Calculated properties

[r²SCAN+U+rVV10] TlVI4 (space group I41/a) (remark: the magnetic order is undecided): total magnetic moment = 0.00 μB per formula unit
[r²SCAN+rVV10] Rb3BN2 (space group C2/c): total magnetic moment = 0.00 μB per formula unit
[PBE] Fe2SiO4 olivine (remark: in its own antiferromagnetic order): total magnetic moment = 0.00 μB per formula unit
[r²SCAN+rVV10] Cd3AsI3 (space group Pm): total magnetic moment = 0.00 μB per formula unit
[r²SCAN+rVV10] NaHoF4 (space group P3) (remark: 4f moments left out): total magnetic moment = 0.00 μB per formula unit
[r2SCAN] Sr2ZrGeO6 (space group Ima2): total magnetic moment = 0.00 μB per formula unit
[r2SCAN] Dy2O3 (space group Pnma) (remark: 4f moments left out): total magnetic moment = 0.00 μB per formula unit
[r2SCAN] Li4Sc2P3Cl (space group P-3m1): total magnetic moment = 0.00 μB per formula unit